Within r2SCAN meta-GGA, intermetallic Ca₂ZnGa₂ [C2/m] is found to have an average Bader charge of Ca of 1.34 e, an average Bader charge of Zn of -0.53 e and an average Bader charge of Ga of -1.08 e.
The (201) surface of CrNb5O6 [P4/mmm] was studied in r2SCAN meta-GGA, where its specific surface energy equals 1.79 J m⁻².
intermetallic Sc₃Ti₃Ru₂Al₄ [I4/mmm] (+4.5% shear strain between [100] and [001]) was studied in r2SCAN meta-GGA, where its average nearest-neighbour interatomic distance equals 2.690 Å, its shortest Sc nearest-neighbour distance equals 2.661 Å and its longest Sc bond length in the first coordination shell equals 3.429 Å.
WO3 [Pbcn] was studied in r2SCAN meta-GGA (remark: has imaginary modes), where its static relative permittivity equals 89.7. Measurements on WO3 (P21/c) find a static permittivity of 300.
Within r2SCAN+rVV10, S substituting for O (2-fold site) in Rb3NaW2O8 [P-3m1] (1 in 24) is found to have a substitution energy of 2.33 eV.
Within r2SCAN meta-GGA, intermetallic W₂CuAl₅ [P4/mmm] is found to have a calculated density of 8.15 g/cm3, a decomposition energy ΔE_d (compound minus competing phases) of 30 meV atom⁻¹, a crystal binding energy relative to isolated atoms of 4.90 eV per atom and a density of states at the Fermi level of 0.09 per eV per atom.
Ba4SeTe3 [Cmmm] (+1.6% biaxial strain in the (001) plane) was studied in r2SCAN meta-GGA, where its longest Te bond length in the first coordination shell equals 3.599 Å and its strain component in the direction normal to (001) equals -1.131 %.
Within DD-RSH-CAM, an O monovacancy (V_{O}) in tin oxide (Sn₃O₄) [P4₂/mbc] (site 8g at 0.33 0.83 0.25) is found to have a (2+/+) charge transition level above the VBM of 0.88 eV, a (2+/+) charge transition level below the CBM of 2.03 eV, a (+/0) charge transition level above the VBM of 1.09 eV, a (+/0) charge transition level below the CBM of 1.82 eV, a (0/−) charge transition level above the VBM of 2.34 eV and a (0/−) charge transition level below the CBM of 0.58 eV.
Within r2SCAN meta-GGA, Nb6CrRh [I4/mmm] is found to have an average Bader charge of Nb of 0.29 e, an average Bader charge of Cr of -0.21 e and an average Bader charge of Rh of -1.51 e.
Within DFT (PBEsol), intermetallic HfZnGa₂ (116) [I4/mmm] is found to have a specific surface energy of 1.55 J m⁻².
Within r2SCAN+SOC, intermetallic MgFeCo [Imma] is found to have a cobalt orbital moment m_orb for S ∥ a of 0.077 μ_B and a m_orb(Co) for M ∥ c of 0.075 μ_B.
I3F [Cmc21] was studied in r2SCAN meta-GGA (remark: doubtful), where its CBM effective mass equals 0.55 m0.
NaCl-type LaN was studied in r2SCAN shifted to the HSE06 gap, where its α at 589 nm (direct transitions only) equals 18 per μm and its limiting efficiency of a 0.5-micrometre-thick solar cell based on the direct absorption spectrum equals 23.2 %.
Within r2SCAN shifted to the HSE06 gap, Ra3CdSi2O8 [P-3m1] is found to have a direct absorption onset at α = 1 μm⁻¹ of 5.87 eV, a calculated optical absorption onset relative to E_g of 0.90 eV, a direct absorption onset at α = 10 μm⁻¹ of 6.29 eV, an α at 589 nm (direct transitions only) of 0.00 per μm and a limiting efficiency of a 0.5-micrometre-thick solar cell based on the direct absorption spectrum of 0.0 %.
Within r2SCAN+rVV10, NiAs-type MgSe [P6₃/mmc] is found to have a magnetic moment per atom of 0.00 μ_B/atom.
Within r2SCAN meta-GGA, intermetallic MnNi₃Zn₂ [P4/mmm] is found to have an imaginary part of the interband dielectric function at 3 eV of 9.6 and an imaginary part of the interband dielectric function at 5 eV of 7.4.